DFT results

La2ZnCoO6 in R-3
functional: r2SCAN+U
zz component of the La electric-field-gradient tensor in its principal axis system: 7.59 ×10²¹ V/m²
lanthanum electric field gradient (EFG) asymmetry parameter: 0.00
La NQCC (absolute value): 37.8 MHz
highest La NQR frequency: 8.10 MHz
zz component of the Zn electric-field-gradient tensor in its principal axis system: 0.74 ×10²¹ V/m²
zinc electric field gradient (EFG) asymmetry parameter: 0.00

Mg2Ni3Sn in R-3m
functional: r²SCAN
dip position in the reflection spectrum: 410 nm
reflectance R(λ_dip): 43 %

BaF2(111) (Fm-3m)/MgS(100) (Fm-3m) stack
functional: r2SCAN+rVV10 with HSE06 band edges
E_v(BaF2) - E_v(MgS): -4.46 eV
E_c(BaF2) - E_c(MgS): 0.54 eV

LaGa(PO4)2 in P-3
functional: r²SCAN
bulk-to-shear modulus ratio: 1.28
compressional wave velocity: 5.72 km s⁻¹
transverse sound velocity: 3.54 km s⁻¹
average sound velocity: 3.90 km s⁻¹
Θ_D: 510 K
amorphous limit of the lattice thermal conductivity: 1.4 W/mK

CuCr2O4 in I41/amd
functional: Boltzmann equation in the hybrid HSE06
remark: without scattering by spins
κ_L anisotropy (max/min) at 300 K from the HSE06 phonon BTE: 1.27
HSE06-BTE phonon thermal conductivity at 300 K, minimised over all directions: 6.05 W/mK
average lattice thermal conductivity at 300 K (HSE06): 7.1 W/mK

Mo2VSnS8 in Imm2
functional: r2SCAN+D3(BJ)
density of states N(E) averaged over approximately E_F ± 0.4 eV: 0.211 states/eV per atom
spin polarisation near the Fermi level: 34.69 %
largest atomic spin magnetic moment: 1.231 μB

CdSnSbP in Cc, vacancy on the Sn sublattice (V_Sn), growth conditions most conducive to defect formation
functional: r2SCAN+rVV10 with HSE06 band edges
formation energy (E_F = E_g/2): 1.34 eV

Mg3CoO4 in Cmmm
functional: r2SCAN+U
ΔH_f: -2.59 eV/atom

Y2BiOsO8 in Cmmm
functional: r²SCAN
magnetization M: 0.07 Bohr magnetons per atom

chalcostibite CuSbS2, (001)-plane biaxial strain: -1.6%
functional: DD-r2SCANH
calculated lowest direct band-gap energy E_dir: 1.686 eV
experimental value: unstrained CuSbS2 (Pnma): smallest direct gap 1.6 eV (300 K, optical absorption)

CaZn3Au4 in P4/mmm
functional: HSE
calculated energy gap: 0.00 eV

Sc3AgC in Imma
functional: r²SCAN
dip position in the reflection spectrum: 720 nm
reflectance R(λ_dip): 36 %

CuHg2AlS4 in I-4, (110) surface, ending in half a plane of CuHg over S
functional: r²SCAN
calculated E_g(surface): 0.26 eV

Hf2FeNi6 in C2/m
functional: r²SCAN
volumetric mass density: 11.15 g/cm^3
average nearest-neighbor distance: 2.456 angstrom
unit cell dimension a: 4.735 angstrom
b lattice parameter: 8.006 angstrom
c-axis lattice parameter: 6.240 angstrom
conventional unit cell angle β: 105.6 °

4H-SiC in P63mc, Li-for-C substitution (Li_C), 2a site at (0, 0, 0.19)
functional: DD-RSH-CAM
remark: further charges may be stable
ZPL energy for electron capture by the +2 charge state: 1.73 eV
Franck–Condon shift for electron capture at charge +2: 0.55 eV
mean phonon energy ħω for electron capture at q = +2: 53 meV
S (Huang–Rhys, lower bound) for e⁻ capture at q = +2: 10.5
classical electron capture barrier ΔE_b (initial charge +2): 0.63 eV
PL peak position for radiative electron capture by the +2 charge state: 1.18 eV

PaBr11 in P-1
functional: r2SCAN+rVV10
first-order pressure coefficient of the electronic gap: -17.8 meV/GPa
calculated band gap volume deformation potential: 0.20 eV
calculated logarithmic volume derivative of the minimum direct bandgap: 0.38 eV
incompressibility K: 11.1 GPa